Computed values

r²SCAN+rVV10 predicts that Ag(NH3)Br (P21/m) has a unit-cell volume (Z = 2) of 160.2 Å³.

MACE-MPA-0 (machine-learned potential) predicts that A15 Nb<sub>3</sub>Pt has a unit-cell volume (8 atoms) of 140.1 Å³.

r²SCAN+D3(BJ) gives Mg<sub>2</sub>Cd<sub>2</sub>S<sub>2</sub>TeSe (P4/mmm) a unit-cell volume of 173.7 Å³ and a number of atoms in the cell of 8.

MS2 gives zinc-blende BP (F-43m) a unit-cell volume of 92.43 Å³ and a number of atoms in the cell of 8.

PBE+U predicts that RbAg2FeO3 (Pnma) has a unit-cell volume of 455.6 Å³ and a number of formula units Z of 4.

r2SCAN predicts that Ca<sub>3</sub>ScMoO<sub>6</sub> (R-3c) has a unit-cell volume (hexagonal axes) of 833.6 Å³, a number of formula units Z of 6 and a volume per atom of 12.63 Å³.

PET-MAD-S 1.6 (machine-learned potential) predicts that PbFCl-type yttrium oxychloride has a unit-cell volume of 102.3 Å³, a number of atoms in the cell of 6 and a volume per atom of 17.05 Å³.

r²SCAN+rVV10 predicts that NiSc<sub>2</sub>Se<sub>5</sub> (Cm) has a unit-cell volume (144 atoms) of 3090 Å³.

HSE06 gives La<sub>2</sub>ZnPtO<sub>6</sub> (C2/m) a unit-cell volume (Z = 2) of 251.2 Å³.

r2SCAN gives LiAlSe2 (I-42d) a unit-cell volume of 370.1 Å³, a number of formula units Z of 4 and a volume per atom of 23.13 Å³.

PBE predicts that CrSeBr (F-43m) has a unit-cell volume (Z = 16) of 1182 Å³.

optB88-vdW predicts that NbZn6Sn (P4/mmm) has a unit-cell volume of 136.2 Å³, a number of formula units Z of 1 and a volume per atom of 17.03 Å³.

r2SCAN gives TaW<sub>6</sub>Mo (R-3m) a unit-cell volume (hexagonal axes) of 387.4 Å³ and a number of atoms in the cell of 24.

HSEsol gives Ni<sub>7</sub>RhPd<sub>2</sub> (C2) a unit-cell volume of 241.5 Å³, a number of formula units Z of 2 and a volume per atom of 12.07 Å³.

PET-MAD-S 1.6 (machine-learned potential) gives LuScIn<sub>2</sub> (P4/mmm) a unit-cell volume of 93.96 Å³, a number of atoms in the cell of 4 and a volume per atom of 23.49 Å³.

AM05 predicts that Tl<sub>2</sub>Hg<sub>3</sub>Se<sub>4</sub> (C2/c) has a unit-cell volume of 1036 Å³ and a number of formula units Z of 4.